formula & space group & system & expt. & functional & result \\
\hline
cubic iron(II,III) oxide & - & - & density = 5.2 g/cm³ (293 K), cohesive energy = 3364 kJ/mol (298 K) & r²SCAN & density 5.28 g cm⁻³; formation energy ΔEcp relative to the most competing phases -31 meV per atom; cohesive energy 5.26 eV/atom; electronic DOS g(EF) 0.45 per eV per atom \\
Nb2 O9 Se2 & R32 & spin-unpolarized & - & r²SCAN+rVV10 & density 4.36 g cm⁻³; cohesive energy 5.36 eV/atom \\
tetragonal potassium chromium trifluoride & - & - & - & r²SCAN+U & density 3.35 g cm⁻³ \\
Pb2 Ra1 Se2 Te1 & P-3m1 & - & - & r²SCAN+rVV10 & density 7.53 g cm⁻³; formation energy ΔEcp relative to the most competing phases 26 meV per atom; cohesive energy 3.74 eV/atom \\